First-principles data

Formula  Functional  Remark  Result
amorphous Si46B33H21 at 2.183 g/cm³  r2SCAN+rVV10  a learned potential made the glass  harmonic vibrational heat capacity per unit mass at 500 K 1.14 J g⁻¹ K⁻¹; harmonic vibrational heat capacity per unit mass at 600 K 1.21 J g⁻¹ K⁻¹
non-crystalline Hf0.52Si0.32La0.16Ox  r2SCAN+rVV10  a learned potential made the glass  harmonic vibrational heat capacity per unit mass at 500 K 0.405 J g⁻¹ K⁻¹; harmonic vibrational heat capacity per unit mass at 600 K 0.422 J g⁻¹ K⁻¹
amorphous Si81H19 at 2.246 g/cm³  r2SCAN+rVV10  a learned potential made the glass  harmonic vibrational heat capacity per unit mass at 500 K 0.922 J g⁻¹ K⁻¹; harmonic vibrational heat capacity per unit mass at 600 K 0.957 J g⁻¹ K⁻¹
non-crystalline In0.45Ga0.28Ge0.27Ox  r2SCAN+rVV10  a learned potential made the glass  harmonic vibrational heat capacity per unit mass at 100 K 0.183 J g⁻¹ K⁻¹; harmonic vibrational heat capacity per unit mass at 150 K 0.268 J g⁻¹ K⁻¹; harmonic vibrational heat capacity per unit mass at 200 K 0.334 J g⁻¹ K⁻¹; harmonic vibrational heat capacity per unit mass at 250 K 0.384 J g⁻¹ K⁻¹; harmonic vibrational heat capacity per unit mass at 300 K 0.422 J g⁻¹ K⁻¹; harmonic vibrational heat capacity per unit mass at 400 K 0.471 J g⁻¹ K⁻¹
amorphous In70Hf30 oxide  r2SCAN+rVV10  a learned potential made the glass  harmonic vibrational heat capacity per unit mass at 500 K 0.375 J g⁻¹ K⁻¹; harmonic vibrational heat capacity per unit mass at 600 K 0.385 J g⁻¹ K⁻¹
a-Fe–B–P (81 at.% Fe, 10 at.% B and 9 at.% P)  r2SCAN  a learned potential made the glass  harmonic vibrational heat capacity per unit mass at 100 K 0.241 J g⁻¹ K⁻¹; harmonic vibrational heat capacity per unit mass at 150 K 0.337 J g⁻¹ K⁻¹; harmonic vibrational heat capacity per unit mass at 200 K 0.392 J g⁻¹ K⁻¹; harmonic vibrational heat capacity per unit mass at 250 K 0.425 J g⁻¹ K⁻¹; harmonic vibrational heat capacity per unit mass at 300 K 0.446 J g⁻¹ K⁻¹; harmonic vibrational heat capacity per unit mass at 400 K 0.470 J g⁻¹ K⁻¹
non-crystalline Nb0.62La0.38Ox  r2SCAN+rVV10  a learned potential made the glass  harmonic vibrational heat capacity per unit mass at 100 K 0.186 J g⁻¹ K⁻¹; harmonic vibrational heat capacity per unit mass at 150 K 0.270 J g⁻¹ K⁻¹; harmonic vibrational heat capacity per unit mass at 200 K 0.333 J g⁻¹ K⁻¹; harmonic vibrational heat capacity per unit mass at 250 K 0.379 J g⁻¹ K⁻¹; harmonic vibrational heat capacity per unit mass at 300 K 0.413 J g⁻¹ K⁻¹; harmonic vibrational heat capacity per unit mass at 400 K 0.457 J g⁻¹ K⁻¹
non-crystalline Zn0.49Mg0.26Al0.18Ga0.07Ox  r2SCAN+rVV10  a learned potential made the glass  harmonic vibrational heat capacity per unit mass at 100 K 0.244 J g⁻¹ K⁻¹; harmonic vibrational heat capacity per unit mass at 150 K 0.369 J g⁻¹ K⁻¹; harmonic vibrational heat capacity per unit mass at 200 K 0.470 J g⁻¹ K⁻¹; harmonic vibrational heat capacity per unit mass at 250 K 0.545 J g⁻¹ K⁻¹; harmonic vibrational heat capacity per unit mass at 300 K 0.601 J g⁻¹ K⁻¹; harmonic vibrational heat capacity per unit mass at 400 K 0.672 J g⁻¹ K⁻¹